Within PET-MAD-S 1.6 (machine-learned potential), monoclinic PtPdTe4 (P2/m, No. 10) is found to have a volume of the unit cell (Z = 1) of 154.9 Å³. orthorhombic CsLuHf2O6 (Pmm2, No. 25) was studied in DFT (r2SCAN), where its volume of the unit cell equals 800.0 Å³ and its number of atoms in the cell equals 40.